## Co₄Pt₆Ni₂CuAu₃ in P1
DFT (PBEsol) results
unit cell volume (Z = 1): 218.2 Å³

## SrGeO3 in Pm-3m
MACE-MPA-0 (machine-learned potential) results
conventional cell volume: 57.24 Å³
number of atoms in the cell: 5

## LaYAgZn in P4mm
DFT (PBEsol) results
cell volume V: 95.93 Å³
number of atoms in the cell: 4

## C₅H₅NTe₃ in P1̄
rVV10 results
volume of the conventional unit cell (28 atoms): 423.2 Å³

## Fe in Fm3̄m
CHGNet 0.3.0 (machine-learned potential) results
cell volume (4 atoms): 42.76 Å³

## pyrochlore Lu₂Sn₂O₇
DFT (r2SCAN) results
unit cell volume: 1093 Å³
number of atoms in the cell: 88

## beta-LiAl in Fd3̄m
DFT-LDA results
unit cell volume (Z = 8): 245.2 Å³
volume per atom: 15.33 Å³

## TlGaSeTe in R3m
MACE-MPA-0+D3(BJ) (machine-learned potential) results
remark: doubtful: it relaxed to a cell whose proportions differ from the given one's by over 8%
volume of the conventional unit cell (hexagonal axes, 12 atoms): 342.8 Å³

## In₆GaAs₃Sb₄ in Cm
DFT (PBEsol) results
conventional cell volume: 863.8 Å³
number of formula units Z: 2
volume per atom: 30.85 Å³

## MoFeCo₂P₂ in P6̄2m
DFT (r2SCAN) results
remark: doubtful
cell volume (18 atoms): 206.5 Å³

## cubic Laves phase LaNi₂
DFT (PBE) results
conventional cell volume (Z = 8): 401.3 Å³

## LaAu₃Ga₇ in R3̄c
DFT (r2SCAN) results
cell volume V (hexagonal axes): 1239 Å³
number of formula units Z: 6

## Cd₄Sn₄Se₅STe₂ in I4mm
DFT (r2SCAN) results
conventional cell volume: 841.3 Å³
number of formula units Z: 2

## ErLuIn in P6₃/mmc
DFT (r2SCAN) results
cell volume (6 atoms): 159.2 Å³

## Ga₂Ti₂O₇ in C2/m
DFT (r2SCAN) results
unit cell volume (44 atoms): 521.4 Å³
volume per atom: 11.85 Å³

## TaTiWMo₅ in P4₂/mmc
DFT (PBEsol) results
cell volume: 249.5 Å³
number of formula units Z: 2

## V₂WGe₆ in C222
MACE-MPA-0 (machine-learned potential) results
cell volume (Z = 2): 266.9 Å³

## KGa₉Sn₂O₁₆ in R3̄m
DFT (r2SCAN) results
conventional cell volume (hexagonal axes): 1045 Å³
number of formula units Z: 3

## CsAg₄Se₃ in P4/mmm
DFT-LDA results
unit cell volume (8 atoms): 186.6 Å³

## CsAgSeF₆ in P312
DFT (PBEsol) results
cell volume: 190.2 Å³
number of atoms in the cell: 9

## Y₂CuO₄ in Cmce
DFT (PBEsol) results
cell volume V (28 atoms): 343.1 Å³

## LaSc2InN in P4/mmm
DFT (r2SCAN) results
cell volume V (5 atoms): 105.9 Å³
volume per atom: 21.18 Å³

## Al₂Ga₂N₃P in Pm
DFT (r2SCAN) results
unit-cell volume (8 atoms): 103.5 Å³

## SrMgZn2Ge2 in P-3m1
DFT (PBEsol) results
cell volume (Z = 1): 121.0 Å³

## MgPSe₃ in R3̄
r2SCAN+D3(BJ) results
unit-cell volume (hexagonal axes): 711.0 Å³
number of formula units Z: 6

## rutile NbO₂
MS-PBEl results
unit-cell volume (6 atoms): 71.20 Å³

## YGaF6 in Fm-3m
AM05 results
volume of the unit cell (32 atoms): 542.8 Å³
volume per atom: 16.96 Å³

## Nb₃W₃AlSn in R3
r2SCAN+rVV10 results
unit cell volume (hexagonal axes, 24 atoms): 405.8 Å³

## Ca2Mg2CuP3 in P63/mmc
r2SCAN+rVV10 results
volume of the unit cell: 320.5 Å³
number of formula units Z: 2

## Cu₈Sn₃AsS₁₂ in P1
B3LYP results
volume of the unit cell (Z = 1): 511.4 Å³

## Pd₁₀AgAu in P4/mmm
DFT (PBEsol) results
conventional cell volume (12 atoms): 178.9 Å³

## Y₂MgRhO₆ in R3
DFT (r2SCAN) results
cell volume V (hexagonal axes, 30 atoms): 352.8 Å³